First-principles data

Task: estimate the r2SCAN+U shifted to the HSE06 gap result for Mn1 O4 Tb1 (space group I4$_{1}$/amd, No. 141).
Answer: static refractive index n(0) 2.09, high-frequency relative permittivity 4.39, refractive index n (λ = 589 nm) 2.17, double refraction at long wavelengths 0.203, Δn at 589 nm 0.232 and Abbe number (ν$_{d}$) 17

Q: What does r2SCAN+rVV10 shifted to the HSE06 gap give for Cs3 In1 O3 (space group C2/m, No. 12)?
A: The static refractive index n(0) is 1.84, the high-frequency relative permittivity is 3.37, the refractive index n (λ = 589 nm) is 1.88, the double refraction at long wavelengths is 0.050, the Δn at 589 nm is 0.057 and the Abbe number (ν$_{d}$) is 25.

Task: estimate the r2SCAN+rVV10 shifted to the HSE06 gap result for BaWS4 (space group I41/a).
Answer: static refractive index n(0) 2.49, high-frequency relative permittivity 6.22, refractive index n (λ = 589 nm) 2.82, double refraction at long wavelengths 0.028, Δn at 589 nm 0.023 and direct absorption onset at α = 1 μm⁻¹ 2.35 eV

Task: estimate the r2SCAN shifted to the HSE06 gap result for Gd3Sb5O12 (space group I-43m).
Answer: static refractive index n(0) 2.13, high-frequency relative permittivity 4.53, refractive index n (λ = 589 nm) 2.20, Abbe number (ν$_{d}$) 21, direct absorption onset at α = 1 μm⁻¹ 4.27 eV and calculated absorption onset energy minus bandgap 0.02 eV

Q: What does r2SCAN+U shifted to the HSE06 gap give for Ca1 O6 Sb1 W1 (space group C2/c, No. 15)?
A: The static refractive index n(0) is 2.09, the high-frequency relative permittivity is 4.38, the refractive index n (λ = 589 nm) is 2.37, the double refraction at long wavelengths is 0.255, the Δn at 589 nm is 0.841 and the direct absorption onset at α = 1 μm⁻¹ is 1.65 eV.

Q: What does r2SCAN+rVV10 shifted to the HSE06 gap give for KNbBr6 (space group C2/c)?
A: The static refractive index n(0) is 2.24, the high-frequency relative permittivity is 5.00, the refractive index n (λ = 589 nm) is 2.61, the double refraction at long wavelengths is 0.090, the Δn at 589 nm is 0.225 and the direct absorption onset at α = 1 μm⁻¹ is 2.46 eV.

Q: What does r2SCAN shifted to the HSE06 gap give for monoclinic sodium antimony disulfide (space group C2/c, No. 15)?
A: The static refractive index n(0) is 2.70, the high-frequency relative permittivity is 7.29, the refractive index n (λ = 589 nm) is 3.13, the double refraction at long wavelengths is 0.453, the Δn at 589 nm is 0.611 and the direct absorption onset at α = 1 μm⁻¹ is 1.88 eV.

Q: What does r2SCAN+U shifted to the HSE06 gap give for NaGaUCl6 (space group P-31c)?
A: The static refractive index n(0) is 1.78, the high-frequency relative permittivity is 3.17, the refractive index n (λ = 589 nm) is 1.83, the double refraction at long wavelengths is 0.011, the Δn at 589 nm is 0.012 and the Abbe number (ν$_{d}$) is 21.